Computed values

Calculations on SrMn2O4 in No. 59 with r²SCAN+U shifted to the HSE06 gap yield a n (E ∥ a, λ = 589 nm) of 2.17, a real part of the refractive index for E ∥ b at 589 nm of 1.98 and a refractive index at 589 nm for light polarized along c of 1.91.
Calculations on Cs6MoP4 in No. 186 with r²SCAN+rVV10 shifted to the HSE06 gap yield a RI at 589 nm (polarization ⊥ c) of 2.99 and a refractive index at 589 nm for light polarized along c of 3.18.
Calculations on C2H8N8O6 in No. 2 with r²SCAN+rVV10 shifted to the HSE06 gap yield an index of refraction at 589 nm along a principal axis tilted 40° from a of 1.51, an index of refraction at 589 nm along a principal axis tilted 54° from a of 2.02 and a refractive index (589 nm, 26° from c) of 2.43.
Calculations on LiPmS2 in R-3m with r²SCAN shifted to the HSE06 gap yield a RI at 589 nm (polarization ⊥ c) of 2.52 and a refractive index at 589 nm for light polarized along c of 2.40.
Calculations on Bi2O2IBr in No. 99 with r²SCAN+rVV10 shifted to the HSE06 gap yield a RI at 589 nm (polarization ⊥ c) of 2.79 and a refractive index at 589 nm for light polarized along c of 2.53.
Calculations on C20H28CoN4O12 in No. 2 with r²SCAN+rVV10 shifted to the HSE06 gap yield a refractive index (589 nm, 13° from c) of 1.48, an index of refraction at 589 nm along a principal axis tilted 32° from a of 1.78 and a refractive index at 589 nm in a direction 20° from the b axis of 1.84.
With r²SCAN+rVV10 shifted to the HSE06 gap, we obtain for Ce(IO3)4 in No. 86 a RI at 589 nm (polarization ⊥ c) of 2.18 and a refractive index at 589 nm for light polarized along c of 2.31.
Calculations on CaAl2Si2-type BaMg2As2 in P-3m1 with r²SCAN+rVV10 shifted to the HSE06 gap yield a RI at 589 nm (polarization ⊥ c) of 3.38 and a refractive index at 589 nm for light polarized along c of 3.47.
With r²SCAN+U shifted to the HSE06 gap, we obtain for MnInVF6 in No. 5 a refractive index (589 nm, 43° from c) of 1.61, a real part of the refractive index for E ∥ b at 589 nm of 1.65 and an index of refraction at 589 nm along a principal axis tilted 43° from a of 1.66.
With r²SCAN+rVV10 shifted to the HSE06 gap, we obtain for RbZnPS4 in No. 11 a real part of the refractive index for E ∥ b at 589 nm of 2.06, a refractive index at 589 nm normal to the ab plane of 2.07 and a n (E ∥ a, λ = 589 nm) of 2.24.
Calculations on BaSr3Bi4O12 in No. 1 with r²SCAN shifted to the HSE06 gap yield an index of refraction at 589 nm along a principal axis tilted 34° from a of 4.23, a refractive index at 589 nm in a direction 20° from the b axis of 4.85 and a refractive index (589 nm, 34° from c) of 4.85.
Calculations on Tl3Pb2PaS6 in No. 12 with r²SCAN+rVV10 shifted to the HSE06 gap yield a refractive index (589 nm, 8° from c) of 3.04, a real part of the refractive index for E ∥ b at 589 nm of 3.10 and an index of refraction at 589 nm approximately perpendicular to the bc-plane of 3.10.
With r²SCAN+U+rVV10 shifted to the HSE06 gap, we obtain for K3CoBr5 in No. 140 a RI at 589 nm (polarization ⊥ c) of 1.75 and a refractive index at 589 nm for light polarized along c of 1.76.
With r²SCAN shifted to the HSE06 gap, we obtain for MoO(P2O7) in No. 62 a n (E ∥ a, λ = 589 nm) of 2.11, a real part of the refractive index for E ∥ b at 589 nm of 2.41 and a refractive index at 589 nm for light polarized along c of 1.98.
With r²SCAN+U shifted to the HSE06 gap, we obtain for Fe2CrO5 in No. 15 a real part of the refractive index for E ∥ b at 589 nm of 2.89, a refractive index (589 nm, 31° from c) of 3.07 and an index of refraction at 589 nm along a principal axis tilted 53° from a of 3.40.
Calculations on LaAgOTe in No. 129 with r²SCAN shifted to the HSE06 gap yield a RI at 589 nm (polarization ⊥ c) of 2.98 and a refractive index at 589 nm for light polarized along c of 3.03.